Simulation summary

[r2SCAN+rVV10] H4 Mg3 O5 in P-3m1: total spin moment = 0.00 μB per formula unit
[r2SCAN] VSiO4 in I41/amd: total spin moment = 0.00 μB per formula unit